Computed values

Task: estimate the r²SCAN result for LaRhGa (P-62m).
Answer: unit cell volume 187.2 Å³ and number of atoms in the cell 9

Q: What does LDA give for alpha-Ti (P63/mmc)?
A: The volume of the conventional unit cell (2 atoms) is 32.36 Å³.

Q: What does GGA-PBEsol give for Hf3MoRu2 (P4/mmm)?
A: The volume of the conventional unit cell is 101.4 Å³, the number of atoms in the cell is 6 and the volume per atom is 16.91 Å³.

Q: What does GGA-PBE give for Ni3SnPbS2 (R-3m)?
A: The conventional cell volume (hexagonal axes) is 370.6 Å³ and the number of formula units Z is 3.

Q: What does PET-OMat-S (machine-learned potential) give for MgCd3S4 (Pm-3m)?
A: The conventional cell volume is 161.5 Å³ and the number of formula units Z is 1.

Task: estimate the HSEsol result for Mg4RuIn8Sn3As16 (I-4m2).
Answer: unit cell volume (64 atoms) 1716 Å³ and volume per atom 26.82 Å³

Q: What does r²SCAN give for orthorhombic zinc germanium nitride (Pna21)?
A: The volume of the unit cell is 181.6 Å³, the number of formula units Z is 4 and the volume per atom is 11.35 Å³.

Q: What does LDA give for NaSr2AcTe3Se (Pm)?
A: The unit-cell volume (Z = 1) is 265.1 Å³ and the volume per atom is 33.14 Å³.

Q: What does HSE give for Ti10PbSi (C2/m)?
A: The unit-cell volume is 410.1 Å³ and the number of atoms in the cell is 24.

Q: What does optB88-vdW give for BN (boron nitride) (P-6m2)?
A: The volume of the unit cell is 35.84 Å³ and the number of atoms in the cell is 4.

Q: What does GGA-PBE give for α-cobalt(II) sulfate?
A: The cell volume is 279.3 Å³ and the number of atoms in the cell is 24.

Q: What does r²SCAN give for CaCo2B2 (Fddd)?
A: The volume of the unit cell (Z = 8) is 477.2 Å³.

Task: estimate the HSE result for K4AuHCl2 (P2/m).
Answer: cell volume V (8 atoms) 259.5 Å³

Task: estimate the HSE result for LuAu5 (F-43m).
Answer: unit cell volume (24 atoms) 463.0 Å³

Q: What does MACE-MPA-0+D3(BJ) (machine-learned potential) give for In4Se3S (R3m)?
A: The volume of the conventional unit cell (hexagonal axes) is 706.2 Å³ and the number of formula units Z is 3.

Task: estimate the HSE result for Rh3CuIn4 (P4/mmm).
Answer: conventional cell volume 131.8 Å³ and number of formula units Z 1

Q: What does LDA give for B1 cadmium oxide?
A: The volume of the conventional unit cell is 99.06 Å³, the number of atoms in the cell is 8 and the volume per atom is 12.38 Å³.

Task: estimate the r²SCAN result for Na2C2 (Cmce).
Answer: unit-cell volume 285.4 Å³, number of atoms in the cell 16 and volume per atom 17.84 Å³

Task: estimate the rVV10 result for Na2ThBr5Cl (Cm).
Answer: unit cell volume (18 atoms) 578.6 Å³

Task: estimate the SevenNet-l3i5 (machine-learned potential) result for Nd3Tl (Pm-3m).
Answer: unit cell volume (Z = 1) 125.1 Å³ and volume per atom 31.28 Å³

Task: estimate the r2SCAN+U result for Ba3Mn2RuO9 (C2/m).
Answer: volume of the unit cell 407.1 Å³ and number of atoms in the cell 30

Task: estimate the HSE06+D3(BJ) result for Pt4Te3SSe4 (Cm).
Answer: conventional cell volume 490.9 Å³ and number of formula units Z 2

Q: What does HSE give for Ba2ZnGa (P4/mmm)?
A: The volume of the conventional unit cell (4 atoms) is 138.9 Å³.

Q: What does PET-OMat-S (machine-learned potential) give for Fe2ZrO4 (Fd-3m)?
A: The unit cell volume is 703.0 Å³ and the number of atoms in the cell is 56.